Computed values

* hexagonal Y3Mg2Pt3 intermetallic (space group P63/mcm): DFT (r2SCAN) states at Fermi level with spin-orbit coupling 0.67 per eV per atom, cohesive energy with spin-orbit coupling 4.93 eV/atom